hexagonal close-packed zinc by PET-OMat-S (machine-learned potential) → volume of the unit cell (2 atoms) 30.13 Å³, volume per atom 15.06 Å³
orthorhombic tridymite (silica) in C222_1, orthorhombic by PBE → conventional cell volume 376.3 Å³, number of atoms in the cell 24, volume per atom 15.68 Å³
NiAl2 in Fm-3m, cubic by MACE-MPA-0 (machine-learned potential) → cell volume (Z = 4) 182.4 Å³
CaNiAl4 in Pmma by r2SCAN → cell volume 208.4 Å³, number of formula units Z 2, volume per atom 17.37 Å³
ordered In0.75Ga0.25Se0.75S0.25 in Cm, monoclinic by r2SCAN+D3(BJ) → conventional cell volume 440.0 Å³, number of atoms in the cell 16
ScRh6C2S2 in Pm, monoclinic by PET-OMat-S (machine-learned potential) → unit cell volume 151.7 Å³, number of formula units Z 1, volume per atom 13.79 Å³
ZrWN in Imma, orthorhombic by PBEsol → volume of the conventional unit cell (12 atoms) 159.4 Å³
LiBi2NbO6 in R3, rhombohedral by LDA → cell volume (hexagonal axes, Z = 3) 379.1 Å³
Rb2LaScS4 in P-3m1, trigonal by r2SCAN → cell volume V 221.0 Å³, number of formula units Z 1
Na21CaZr12O35(NO2) in Cm, monoclinic by HSE06 → volume of the conventional unit cell 1835 Å³, number of formula units Z 2
Zr2Si3C5 in I-4m2, tetragonal by r2SCAN → volume of the conventional unit cell 252.0 Å³, number of atoms in the cell 20
ordered PdGe0.5Si0.5 in P4/mmm, tetragonal by PBE → unit cell volume 61.98 Å³, number of atoms in the cell 4, volume per atom 15.49 Å³